Calculated properties

Within rVV10, C15 HoIr2 is found to have a unit-cell volume (Z = 8) of 444.2 Å³ and a volume per atom of 18.51 Å³. K4ZrTe4 in P42/nmc, no. 137 was studied in r²SCAN+rVV10, where its unit-cell volume (Z = 2) equals 744.7 Å³.